First-principles data

WSn2S5Se (P3m1) / r2SCAN+rVV10 / lowest Γ-point phonon frequency excluding acoustic modes (imaginary reported as negative): 21.57 1/cm
GeSi8C (R3m), biaxial ε_∥ = +1.5%, (10-10) plane / DFT-r2SCAN / lowest Γ-point phonon frequency excluding acoustic modes (imaginary reported as negative): 76.50 1/cm
CuNb2Si2 (Immm) / DFT-PBEsol / lowest Γ-point phonon frequency excluding acoustic modes (imaginary reported as negative): 132.2 1/cm / electron-phonon interaction constant lambda: 0.354 / electron mean free path (EMFP) at 300 K: 6.280 nm
Al5InAs6 (P3m1) / DFT-r2SCAN / lowest Γ-point phonon frequency excluding acoustic modes (imaginary reported as negative): 38.38 1/cm / mean κ_lat (T = 300 K): 32.53 W m-1 K-1 / phonon thermal conductivity κ_ph in the plane normal to c at 300 K: 41.55 W m-1 K-1 / direction-averaged lattice contribution to the thermal conductivity at 300 K with every element isotopically pure: 32.55 W m-1 K-1
La2LuScO6 (P-6m2) / SevenNet-0 (machine-learned potential) / lowest Γ-point phonon frequency excluding acoustic modes (imaginary reported as negative): 67.75 1/cm
Ba2GeSe4 (Ama2), biaxial ε_∥ = -2.4%, (001) plane / DFT-r2SCAN / lowest Γ-point phonon frequency excluding acoustic modes (imaginary reported as negative): 32.81 1/cm / one-third of the trace of the high-frequency dielectric tensor: 5.402 / mean long-wavelength refractive index: 2.324
ordered GaAs0.625Sb0.375 (R3m) / DFT-PBEsol / lowest Γ-point phonon frequency excluding acoustic modes (imaginary reported as negative): 26.61 1/cm / mean κ_lat (T = 300 K): 15.99 W m-1 K-1 / phonon thermal conductivity κ_ph in the plane normal to c at 300 K: 17.82 W m-1 K-1 / c-axis κ_lat at 300 K: 12.32 W m-1 K-1 / direction-averaged lattice contribution to the thermal conductivity at 300 K with every element isotopically pure: 16.26 W m-1 K-1
OsKCsO4 (I-4) / r2SCAN+D3(BJ) / lowest Γ-point phonon frequency excluding acoustic modes (imaginary reported as negative): 59.89 1/cm / one-third of the trace of the high-frequency dielectric tensor: 2.410 / mean long-wavelength refractive index: 1.552
RhZrHf4 (P4/mmm) / PET-OMat-S (machine-learned potential) / lowest Γ-point phonon frequency excluding acoustic modes (imaginary reported as negative): 49.69 1/cm
Al3SbSe2 (Immm), pressurized to 0.5 GPa / DFT-r2SCAN / lowest Γ-point phonon frequency excluding acoustic modes (imaginary reported as negative): -62.49 1/cm
HgZnS2 (Pna21), +2% biaxial strain in the (001) plane / DFT-r2SCAN / lowest Γ-point phonon frequency excluding acoustic modes (imaginary reported as negative): 29.43 1/cm
V2Cr3 (I4/mmm), +1% biaxial strain in the (110) plane / DFT-PBEsol / lowest Γ-point phonon frequency excluding acoustic modes (imaginary reported as negative): 131.7 1/cm